First-principles data

Formula, Symmetry, System, Functional, Remark, Electronic specific-heat coefficient γ [mJ/(mol K²)], expt.
monoclinic MoPd6Au2, "C2/m, no. 12", -, PBEsol+DMFT, -, 21.636, -
monoclinic Mg2VTaN4, "P2/m, no. 10", constrained to the Mg2TiTaN4 lattice, PBEsol+DMFT, -, 45.696, -
trigonal PtPdTe4, "P-3m1, no. 164", -, PBEsol+DMFT, -, 6.240, -
ZrNbC, P3m1, 1 + 1 superlattice, PBEsol+DMFT, -, 8.256, -
MnMoPtNi, Pmmm, -, PBEsol+DMFT, -, 30.388, -
monoclinic Y3CoTe, "P21/m, no. 11", "(0 1 0) face, film thickness 3.9 Å", PBEsol+DMFT, -, 12.920, -
orthorhombic CoAg2Cu2, "Fmmm, no. 69", -, PBEsol+DMFT, -, 71.30, -
tetragonal AgCo4, "I4/m, no. 87", -, PBEsol+DMFT, -, 104.55, -
rhombohedral Mo2C, "R-3m, no. 166", -, PBEsol+DMFT, -, 4.122, "Mo2C (alpha-Mo2C, orthorhombic, Pbcn): Sommerfeld coefficient = 6.81 mJ/(mol K²) (polycrystal, nominal composition Mo0.65C0.35, calorimetry)"
tetragonal ScNb2Mn3, "P4/mmm, no. 123", pressurized to 4 GPa, PBEsol+DMFT, doubtful: the result may owe much to the strain of another method's geometry, 39.756, -
orthorhombic ScTiIr, "Pnma, no. 62", -, PBEsol+DMFT, -, 8.166, -
CoGe, Pnma, -, PBEsol+DMFT, -, 5.416, -
rhombohedral ScMoO2, "R-3m, no. 166", "(11-20) face, film thickness 7.6 Å", PBEsol+DMFT, -, 8.880, -
orthorhombic V3C2N, "Immm, no. 71", biaxially strained by +1.5% in the (001) plane, PBEsol+DMFT, -, 12.276, -
TiMn2Fe5, I4/mmm, at 10 GPa, PBEsol+DMFT, -, 54.840, -
Hf2NbZn, P4/mmm, -, PBEsol+DMFT, -, 10.556, -
Hf6MnAsP, P-6, -, PBEsol+DMFT, -, 32.679, -
BaCo2Si, P63/mmc, -2.4% biaxial strain in the (0001) plane, PBEsol+DMFT, -, 15.572, -
cubic Co21Ga2B6, "Fm-3m, no. 225", pressurized to 4 GPa, PBEsol+DMFT, -, 209.52, -
rhombohedral PdPbI6, "R-3m, no. 166", biaxially strained by +1.5% in the (0001) plane, PBEsol+DMFT, -, 6.112, -
orthorhombic Sr2Ru4Ge2AsP, "Amm2, no. 38", -, PBEsol+DMFT, -, 10.59, -
rhombohedral Ca2IrRh3, "R-3m, no. 166", -, PBEsol+DMFT, -, 17.544, -
tetragonal Y3NiAg2, "P4/mmm, no. 123", -, PBEsol+DMFT, -, 11.538, -
monoclinic Cr2GaC, "C2/m, no. 12", -, PBEsol+DMFT, -, 27.268, "Cr2GaC (Cr2AlC type, P63/mmc): Sommerfeld coefficient = 20.248 mJ/(mol K²) (specific heat)"